r²SCAN predicts that the (111) surface of half-Heusler PdSbY in F-43m (top layer Sb, then Pd, from the bulk band edges) has a surface IP of 5.01 eV.
HSE06 predicts that the (10-10) surface of AlAuS2 in P63/mmc (top layer AuS2, then 2 Al, from the bulk band edges) has a surface IP of 6.85 eV.
HSE06 predicts that the (001) surface of La2PtO2 in I4/mmm (ending in half a plane of Pt over La, from the bulk band edges) has a surface IP of 4.91 eV.
HSE06 gives the (110) surface of MoO6Sc2 in P42/mnm (top layer O, then 2 O, from the bulk band edges) a surface IP of 7.97 eV.
HSE06 predicts that the (100) surface of ordered Cd0.5Zn0.5Se in Pnma (top layer CdSe, then Zn, from the bulk band edges) has a surface IP of 6.37 eV.
r²SCAN+rVV10 gives the (110) surface of B3 MgS a surface IP of 6.62 eV.
HSE06 predicts that the (010) surface of Cs2HgI4 in P21/m (top layer I, then Cs2HgI2, from the bulk band edges) has a surface IP of 6.35 eV.
HSE06 predicts that the (110) surface of BaCoF4 in Cc (top layer F, then Ba and F, from the bulk band edges) has a surface IP of 5.53 eV.